Task: estimate the DFT (PBE) result for BaSrMgReO6 (F-43m, no. 216).
Answer: volume of the unit cell (40 atoms) 527.5 Å³